{"formula": "tetragonal Ir1 Mn2 Ti3", "sg": "P4/mmm, #123", "xc": "r2SCAN", "magnetization M [μB per atom]": 0.11}
{"formula": "CdI2 on HfS3", "xc": "r²SCAN+rVV10 with HSE06 band edges", "E_c(CdI₂) - E_c(HfS₃) [eV]": 1.09}
{"formula": "beta-gallium mononitride", "case": "+1.6% uniaxial strain along [110], other dimensions held", "xc": "Stillinger-Weber (force field)", "strain energy per atom [meV/atom]": 3.240, "uniaxial stress (tension positive) [GPa]": 5.614}
{"formula": "rhombohedral S2 Sc3", "sg": "R-3c, #167", "xc": "HSE06", "calculated band gap [eV]": 0.00}
{"formula": "tetragonal Mg1 S2 Zn1", "sg": "P-4m2, #115", "case": "Zn-site Li, in the growth that favours it most", "xc": "r²SCAN with HSE06 band edges", "remark": "further charges may be stable", "E_form (E_F at midgap) [eV]": 0.07}
{"formula": "hexagonal chromium(III) nitride (CrN)", "sg": "P6₃/mmc, #194", "case": "at 600 K", "xc": "r2SCAN", "ω at 50% κ_ph accumulation (100 nm grains) [cm-1]": 192, "ω at 90% κ_ph accumulation (100 nm grains) [cm-1]": 357}
{"formula": "monoclinic Cu6 Pd2 Pt1", "sg": "C2/m, #12", "xc": "r2SCAN", "elastic stiffness C46 [GPa]": 7.1}
{"formula": "amorphous Hf76Y18La6 oxynitride with 24% N", "xc": "r²SCAN+rVV10", "remark": "a learned potential made the glass", "harmonic c_V at 100 K [J/(g K)]": 0.124, "harmonic c_V at 150 K [J/(g K)]": 0.179, "harmonic c_V at 200 K [J/(g K)]": 0.222, "harmonic c_V at 250 K [J/(g K)]": 0.254, "harmonic c_V at 300 K [J/(g K)]": 0.278, "harmonic c_V at 400 K [J/(g K)]": 0.307}
{"formula": "delafossite copper(I) aluminate", "sg": "R-3m, #166", "case": "O vacancy", "xc": "r²SCAN with HSE06 band edges", "remark": "further charges may be stable", "unpaired electron number in the q = +2 state": 0.00, "unpaired electron number in the q = +1 state": 1, "unpaired electron number in the q = 0 state": 0.00}
{"formula": "cubic K1 N2 V1", "sg": "Fd-3m, #227", "xc": "r2SCAN", "cell volume per atom [A^3/atom]": 17.3}
{"formula": "orthorhombic Hf1 Si4 Ti3", "sg": "Pmc2₁, #26", "case": "neutral Hf vacancy, 32-atom cell", "xc": "PBEsol", "density of states within about 0.4 eV of the Fermi energy [states/eV per atom]": 0.486}
{"formula": "crystalline HfZrC₂ deposited on a-Al₂O₃, with 4.5 O/nm² at the interface", "xc": "r²SCAN with HSE06 band edges", "remark": "a learned potential made the glass; doubtful", "p-SBH [eV]": 4.465}
{"formula": "Ca2Rh5AlP2", "sg": "P4/mbm", "xc": "r2SCAN", "ε′(633 nm)": 1.2, "imaginary part of the relative permittivity at 633 nm": 17}
{"formula": "TiCo4Ge6", "sg": "I-42m", "xc": "r2SCAN", "formation enthalpy [eV/atom]": -0.11}
{"formula": "Nb on InAs(001)", "xc": "r²SCAN with HSE06 band edges", "remark": "this method failed a lab check: a barrier's change between two contacts on one III–V crystal; this method failed a lab check: a barrier's change between two nitrides or other such compounds on Si or Ge", "n-SBH [eV]": -0.44, "p-SBH [eV]": 0.69}
{"formula": "trigonal N8 O6 P6 Sr3", "sg": "P-3, #147", "case": "N-site Si, site 6g at 0.03 0.33 0.39", "xc": "r²SCAN with HSE06 band edges", "free-to-bound emission linewidth at 300 K (hole capture in charge state -1) [eV]": 0.64}
{"formula": "tetragonal Hf3 Pd5", "sg": "P4/mmm, #123", "xc": "r2SCAN", "per-atom electron population of the occupied Hf(5d) states": 2.8, "hafnium 5d band centre (filled states only, Fermi level at zero) [eV]": -2.77, "per-atom electron population of the occupied Pd(4d) states": 9.2, "palladium 4d band centre (filled states only, Fermi level at zero) [eV]": -3.53}
{"formula": "orthorhombic As1 P1 Sn1 Zn1", "sg": "I2₁2₁2₁, #24", "case": "As-site C", "xc": "r²SCAN with HSE06 band edges", "(0/-) thermodynamic transition level above the valence band edge [eV]": 0.02, "(0/-) thermodynamic transition level below the conduction band edge [eV]": 1.12}
{"formula": "monoclinic Ba2 Cu2 O4 S1 Se2", "sg": "C2, #5", "xc": "HSE06", "calculated smallest valence-to-conduction band separation at the same k-point [eV]": 2.55, "calculated band gap in the presence of spin-orbit coupling [eV]": 2.49}
{"formula": "orthorhombic Bi2 In3 S7", "sg": "Cmc2₁, #36", "xc": "r²SCAN+rVV10", "remark": "without LO-TO splitting", "top zone-centre optical mode [cm-1]": 308}
{"formula": "tetragonal Al3 Cu1 Ga4 La2", "sg": "P-4m2, #115", "xc": "r2SCAN", "per-atom electron population of the occupied Ga(4s) states": 1.0, "gallium 4s band centre (filled states only, Fermi level at zero) [eV]": -7.04, "per-atom electron population of the occupied Ga(4p) states": 2.3, "gallium 4p band centre (filled states only, Fermi level at zero) [eV]": -3.25, "per-atom electron population of the occupied Al(3p) states": 2.0, "aluminum 3p band centre (filled states only, Fermi level at zero) [eV]": -3.84}
{"formula": "hexagonal Al1 O3 Rh1", "sg": "P6₃/mmc, #194", "case": "valence-band holes", "xc": "HSE06 + SOC", "remark": "The holes are so heavy that they may hop rather than move in bands, which the calculation assumes", "Seebeck coefficient α for a doping density of 1e+18/cm³ at 600 K [uV/K]": 900, "Seebeck coefficient α for a doping density of 1e+19/cm³ at 600 K [uV/K]": 702, "Seebeck coefficient α for a doping density of 1e+20/cm³ at 600 K [uV/K]": 503, "Seebeck coefficient α for a doping density of 1e+21/cm³ at 600 K [uV/K]": 305}
{"formula": "tetragonal Hf1 Si1 Ti1", "sg": "P4/nmm, #129", "case": "+2.4% uniaxial strain along [110], other dimensions held", "xc": "HISS", "lowest q = 0 optical phonon frequency ν_opt (minus sign if imaginary) [cm-1]": 105.8}
{"formula": "tetragonal Mn1 Na1 Sb1", "sg": "P4/nmm, #129", "case": "at 300 K", "xc": "r2SCAN", "median speed of the phonons responsible for heat conduction along the hardest heat-flow direction [km s⁻¹]": 1.2, "median τ of heat-carrying phonons along the direction of lowest κ [ps]": 18}
{"formula": "orthorhombic Sr₂Si(100) grown on zircon-type NbBO₄(110)", "xc": "r²SCAN+rVV10", "interfacial work of separation [J/m2]": 1.07, "shortest interatomic distance across the interface [angstrom]": 2.40}
{"formula": "tetragonal Au1 Ge4 Pd3 Sr2", "sg": "P-4m2, #115", "xc": "r2SCAN", "elastic stiffness C11 [GPa]": 140, "elastic stiffness C12 [GPa]": 47.1, "elastic stiffness C13 [GPa]": 80.0, "elastic stiffness C33 [GPa]": 130, "elastic stiffness C44 [GPa]": 38.8, "elastic stiffness C66 [GPa]": 18.2}
{"formula": "hexagonal As1 Au1 C2 Sc4", "sg": "P-6m2, #187", "xc": "r2SCAN", "free-carrier plasma energy without interband screening [eV]": 3.52, "lowest of the three principal unscreened plasma energies [eV]": 0.49, "energy of the lowest plasmon mode [eV]": 12.67, "fraction of incident sunlight absorbed by an opaque specimen [%]": 50, "visible light transmittance of a 10 nm film [%]": 19, "width of the hyperbolic region [eV]": 0.46}
{"formula": "orthorhombic Cu1 S3 Sc1 Sr1", "sg": "Cmcm, #63", "case": "Sc-site Fe", "xc": "r²SCAN with HSE06 band edges", "remark": "further charges may be stable", "(0/-) thermodynamic transition level above the valence band edge [eV]": 0.87, "(0/-) thermodynamic transition level below the conduction band edge [eV]": 1.02}
{"formula": "LaNbIr2Al", "sg": "I-4m2", "xc": "r2SCAN", "orbital-resolved DOS at E_F for La 5d (eV⁻¹ per La atom)": 1.11, "orbital-resolved DOS at E_F for La 4f (eV⁻¹ per La atom)": 0.17, "orbital-resolved DOS at E_F for Nb 4d (eV⁻¹ per Nb atom)": 1.85, "orbital-resolved DOS at E_F for Ir 5d (eV⁻¹ per Ir atom)": 0.66, "orbital-resolved DOS at E_F for Al 3p (eV⁻¹ per Al atom)": 0.77}
{"formula": "tetragonal Ca3 Mg1 Te4", "sg": "P4/mmm, #123", "xc": "r²SCAN+rVV10 and r²SCAN", "band center of the strongest IR absorption [cm-1]": 178, "intensity of the strongest infrared line [km/mol]": 1013, "sum of infrared (IR) band intensities [km/mol]": 2675, "largest ω_LO among the polar modes [cm-1]": 242}
{"formula": "tetragonal Al1 Ni2 Sb1 Zr2", "sg": "I-42d, #122", "case": "at 600 K", "xc": "r2SCAN", "κ_L along a in a single 100 nm grain [W/mK]": 4.4, "intragranular κ_lat along the b axis (grain size 100 nm) [W/mK]": 4.4, "lattice thermal conductivity κ_L of an individual 100 nm crystallite along the c axis [W/mK]": 4.0}
{"formula": "tetragonal Ge1 Ti1 V1 (001) surface", "sg": "I4/mmm, #139", "case": "13.8 Å film", "xc": "r²SCAN+D3(BJ)", "work function φ [eV]": 3.42}